Calculated properties

PBE+U run on monoclinic CrSO4F (space group C2/c) finished: net moment per formula unit = 0.00 μB
r2SCAN meta-GGA run on orthorhombic beryllium tungsten nitride Be3WN4 (space group Pmc21) finished: net moment per formula unit = 0.00 μB